{"formula": "Mg6CoVO8", "sg": "P4/mmm", "xc": "r²SCAN+U", "rate of change of the band gap with pressure [meV/GPa]": -8.2, "computed derivative of the band gap with respect to ln V [eV]": 1.41, "slope of ln(magnetic moment) vs. ln(volume)": 0.15, "incompressibility K [GPa]": 172}
{"formula": "Sr2ScNbO6", "sg": "P21/c", "case": "electrons", "xc": "HSE06 + SOC", "peak τ-scaled power factor σS²/τ at 300 K [×10¹⁰ W/(m K² s)]": 26, "peak τ-scaled power factor σS²/τ at 600 K [×10¹⁰ W/(m K² s)]": 63, "peak τ-scaled power factor σS²/τ at 900 K [×10¹⁰ W/(m K² s)]": 94}
{"formula": "Pm-3m CoGa(110) contact on I4_1/amd CaCrO4(100)", "xc": "r²SCAN+rVV10 with HSE06 band edges", "remark": "this method failed a lab check: a barrier's change between two metals on one substrate", "φ_Bn [eV]": 0.29, "φ_Bp [eV]": 3.27}
{"formula": "CaMgAg", "sg": "Pnma", "xc": "r²SCAN", "Ag 4d PDOS per atom integrated over occupied states": 9.9, "centroid of the occupied Ag 4d PDOS (E_F = 0) [eV]": -5.21}
{"formula": "Ba3Y(BO3)3", "sg": "R-3", "case": "absolute temperature 300 K", "xc": "r²SCAN", "lattice thermal conductivity [W/(m·K)]": 1.6, "phonon thermal conductivity of the isotopically pure crystal [W/(m·K)]": 1.7, "phonon thermal conductivity for a grain size of 100 nm [W/(m·K)]": 1.3, "lattice thermal diffusivity [mm²/s]": 0.82, "constant-volume volumetric heat capacity ρc_v [MJ/(m³ K)]": 2.01, "mode-heat-capacity-weighted average anharmonic linewidth as a percentage of frequency": 3.2}
{"formula": "KTlGeTe5 (100) surface", "sg": "I4/mcm", "xc": "r²SCAN+rVV10", "surface energy [J m-2]": 0.3}
{"formula": "zinc-blende Si0.5Ge0.5", "case": "uniaxially strained by +1.5% along [110]", "xc": "WC", "lowest zone-centre optic mode frequency (negative when imaginary) [cm⁻¹]": 402.8}
{"formula": "lanthanum tantalum rhodium antimonide LaTaRh2Sb2", "sg": "Pmn2_1", "xc": "r²SCAN", "Rh 4d PDOS per atom integrated over occupied states": 8.4, "occupied Rh 4d band center relative to the valence band maximum [eV]": -2.90, "Sb 5s PDOS per atom integrated over occupied states": 1.5, "occupied Sb 5s band center relative to the valence band maximum [eV]": -9.91, "Sb 5p PDOS per atom integrated over occupied states": 3.6, "occupied Sb 5p band center relative to the valence band maximum [eV]": -3.24}
{"formula": "MgWFe4 intermetallic", "sg": "F-43m", "xc": "r²SCAN", "minimum Fe–Fe interatomic distance [Å]": 2.39, "distance between the nearest magnesium and iron atoms [Å]": 2.81, "distance between the nearest tungsten and iron atoms [Å]": 2.82}
{"formula": "PbZn4S2Se3", "sg": "R3m", "case": "at the lattice parameters of HgZn4S2Se3", "xc": "PBEsol", "lowest zone-centre optic mode frequency (negative when imaginary) [cm⁻¹]": -31.41}
{"formula": "NaTlMnCl5", "sg": "C2/c", "xc": "r²SCAN+U+rVV10", "magnetic moment per atom [μB per atom]": 0.5}
{"formula": "Ca4ZnFe3Si8O24", "sg": "P2", "xc": "r²SCAN+U", "hole effective mass along [100] [m₀]": 5.9}
{"formula": "rubidium sodium tantalum oxide Rb2NaTa3O9", "sg": "P-3m1", "xc": "r²SCAN", "density [g/cm^3]": 7.595, "average distance from each atom to its closest neighbor [Å]": 2.165, "cell parameter a [Å]": 5.666, "c [Å]": 6.926, "avg. NN distance at the Rb site (12 neighbors) [Å]": 2.839}
{"formula": "a-Y2O3", "case": "substitutional Si impurity at the O site, avg. over sites", "xc": "HSE06", "remark": "this method missed its lab check; a learned potential made the glass", "vertical level position in the gap measured from E_V, charge change -1 to 0 [eV]": 2.28, "vertical transition level (-1 → 0), depth below the conduction band minimum [eV]": 2.96, "vertical level position in the gap measured from E_V, charge change -1 to -2 [eV]": 4.70, "vertical transition level (-1 → -2), depth below the conduction band minimum [eV]": 0.54, "vertical level position in the gap measured from E_V, charge change -2 to -1 [eV]": 3.07, "vertical transition level (-2 → -1), depth below the conduction band minimum [eV]": 2.13}
{"formula": "calcium cobalt boride CaCo2B6", "sg": "Immm", "xc": "r²SCAN", "average volume per atom [A^3/atom]": 9}
{"formula": "Sr2CuO2F2", "sg": "I4/mmm", "xc": "r²SCAN", "shear modulus of elasticity [GPa]": 52.2, "modulus of elasticity [GPa]": 134, "Poisson's ratio": 0.28, "density [g/cm^3]": 5.11, "incompressibility K [GPa]": 101, "universal anisotropy index A^U": 0.45}
{"formula": "MgV3(P2O7)2", "sg": "P2_1/c", "xc": "r²SCAN+U", "electron DOS mass m_de [m₀]": 0.56, "effective density of states in the conduction band at 300 K [per cm³]": 1.1e+19, "energy offset of the next same-spin conduction band [eV]": 0.27, "density-of-states mass m_d* for holes [m₀]": 18, "N_v at 300 K [per cm³]": 1.9e+21, "VB1–VB2 splitting in the spin channel of the VBM [eV]": 0.01}
{"formula": "tantalum gallium carbide Ta3GaC2", "sg": "P6_3/mmc", "xc": "r²SCAN", "shear modulus of elasticity [GPa]": 160, "modulus of elasticity [GPa]": 394, "Poisson's ratio": 0.23, "density [g/cm^3]": 13.4, "incompressibility K [GPa]": 243, "universal anisotropy index A^U": 0.07}
{"formula": "LiSbOS", "sg": "Pca2_1", "xc": "r²SCAN+rVV10", "conduction-band mass along the layers [m₀]": 0.29, "electron DOS mass m_de [m₀]": 2.0, "effective density of states in the conduction band at 300 K [per cm³]": 7e+19, "energy separation between the two lowest conduction bands [eV]": 0.00, "hole eff. mass [m₀]": 0.85, "in-plane hole effective mass [m₀]": 0.72}
{"formula": "barium europium neptunium oxide Ba2EuNpO6", "sg": "P-1", "xc": "r²SCAN+U", "remark": "One structure of this formula that might lie lower, Ba2EuNpO6 (structure by analogy, space group P2_1/c, with 20 atoms in its primitive cell), went uncalculated, so the energy above the hull may be too low", "hull distance [meV/atom]": 0.0}
{"formula": "P213 CoSi(100) on P-4m2 InGaAs2(100) [zincblende (110)]", "xc": "r²SCAN+rVV10", "minimum interfacial distance [Å]": 2.34, "dipole potential step across the interface [eV]": 0.05}
{"formula": "NbWMo2", "sg": "P4/mmm", "xc": "r²SCAN", "remark": "metallic, and in good metals electrons carry most of the heat", "electronic part of the thermal conductivity at 300 K derived from the electrical resistivity via the W–F law [W/(m·K)]": 180, "Pugh's ratio B/G": 2.23, "longitudinal sound velocity v_L [km/s]": 5.89, "shear wave velocity [km/s]": 3.12, "average sound speed v_avg [km/s]": 3.48, "Debye temperature T_D [K]": 410, "amorphous limit of the lattice thermal conductivity [W/(m·K)]": 1.1}
{"formula": "Rh2CoIn", "sg": "I4/mmm", "xc": "r²SCAN", "remark": "doubtful: the cell isn't fully relaxed", "lowest zone-centre optic mode frequency (negative when imaginary) [cm⁻¹]": 166.8}
{"formula": "SrAu4ZnAl2 intermetallic", "sg": "R-3m", "xc": "r²SCAN", "(ρλ)_max (worst transport axis) [×10⁻¹⁶ Ω m²]": 29.8}
{"formula": "ordered Sn0.25Si0.375Ge0.375", "sg": "Pm", "xc": "BEEF-vdW", "lowest zone-centre optic mode frequency (negative when imaginary) [cm⁻¹]": 42.65}
{"formula": "platinum sulfide PtS2", "sg": "R-3m", "xc": "r²SCAN+rVV10", "shear modulus of elasticity [GPa]": 26.4, "modulus of elasticity [GPa]": 66.9, "Poisson's ratio": 0.27, "density [g/cm^3]": 7.23, "incompressibility K [GPa]": 32.8, "universal anisotropy index A^U": 6.9, "lab value": "PtS2 (P-3m1): density 7.85 g/cm³ (300 K)"}
{"formula": "BaAgGa3 intermetallic", "sg": "I4mm", "case": "+2.4% biaxial strain in (001), no Poisson relaxation", "xc": "OFR2", "D(E) averaged from about 0.2 eV below to about 0.2 eV above E_F [states/eV per atom]": 0.433, "E_strain [meV/atom]": 8.717, "mean biaxial stress (tension positive) [GPa]": 2.662}
{"formula": "Li2CuAs", "sg": "P63/mmc", "case": "electrons", "xc": "r²SCAN + SOC", "remark": "The undoped crystal's own electrons and holes change the coefficient by 10 μV/K or more up to 10²⁰ per cm³ at 300 K, up to 10²⁰ at 600 K and up to 10²¹ at 900 K, and the second set's often at heavier doping and lower temperature too. Those values, of which some even have their sign reversed, hang on the overlap, and on giving electrons and holes the same relaxation time. r2SCAN can close a real gap. HSE06 gives these bands no gap", "thermopower at 300 K for a doping level of 1e+18 cm⁻³ [uV/K]": 23, "thermopower at 300 K for a doping level of 1e+19 cm⁻³ [uV/K]": 23, "thermopower at 300 K for a doping level of 1e+20 cm⁻³ [uV/K]": 24, "thermopower at 300 K for a doping level of 1e+21 cm⁻³ [uV/K]": -12}
{"formula": "RbLi2(BH4)3", "sg": "P6_222", "xc": "r²SCAN", "electric field gradient (EFG) V_zz at rubidium nuclei [×10²¹ V/m²]": 2.46, "Rb quadrupolar asymmetry parameter η_Q": 0.71, "magnitude of the Rb quadrupole coupling constant [MHz]": 7.93, "highest Rb NQR frequency [MHz]": 4.28, "electric field gradient (EFG) V_zz at lithium nuclei [×10²¹ V/m²]": -0.101, "Li quadrupolar asymmetry parameter η_Q": 0.86}
{"formula": "barium hafnium iridium oxide Ba2HfIrO6", "sg": "Fm-3m", "xc": "r²SCAN", "reflectance at 450 nm [%]": 18, "reflectance at 550 nm [%]": 16, "reflectance at 633 nm [%]": 13, "reflectance at 650 nm [%]": 13}
{"formula": "ZrFeZn4", "sg": "F-43m", "xc": "r²SCAN", "plasma frequency ω_p [eV]": 1.59, "root mean square (RMS) electron velocity on the Fermi surface [×10⁵ m/s]": 1.83, "product of electrical resistivity ρ and carrier mean free path λ [×10⁻¹⁶ Ω m²]": 39.7}
{"formula": "diamond-cubic Si", "case": "Fe interstitial migration, q=+1, unpaired electrons: 3", "xc": "CCSD(T) embedded in RPA+", "remark": "The lowest form's or the saddle's largest moves, in the smaller cell and then in HSE06, add up to over 0.8 Å, so HSE06's value is less sure", "three-dimensional diffusion barrier [eV]": 0.66}